First-principles data

tetragonal RhPdAs [P4/nmm] | r2SCAN | unit cell volume 93.23 Å³ | number of atoms in the cell 6
LaTe [P-6m2] | PBEsol | unit cell volume 65.76 Å³ | number of formula units Z 1
CsAlO2 [Fd-3m] | r²SCANh | unit cell volume 532.8 Å³ | number of formula units Z 8
ScFeB4 [Pbam] | r2SCAN | unit cell volume (24 atoms) 205.4 Å³
cubic Sc7ZrN8 [Fm-3m] | r2SCAN | unit cell volume (Z = 4) 732.2 Å³ | volume per atom 11.44 Å³
orthorhombic AgHSe [Aem2] | PET-OMat-S+D3(BJ) (machine-learned potential) | unit cell volume (12 atoms) 235.7 Å³ | volume per atom 19.64 Å³
hexagonal Sc3ZnC [P63/m] | PBEsol+U | unit cell volume (Z = 2) 179.6 Å³
monoclinic Os3Pd4 [C2/m] | PBEsol | unit cell volume 198.9 Å³ | number of formula units Z 2
PdS [P42/mmc] | PBE | unit cell volume (Z = 2) 78.07 Å³
triclinic AgC12As4N12F31 [P1] | HSE06+D3 | unit cell volume (60 atoms) 879.0 Å³
rhombohedral Ti3Ag3Ni2 [R-3m] | r2SCAN | unit cell volume (hexagonal axes) 364.5 Å³ | number of atoms in the cell 24
ZnBeO2 [Pna21] | r2SCAN | unit cell volume 144.0 Å³ | number of atoms in the cell 16 | volume per atom 9.000 Å³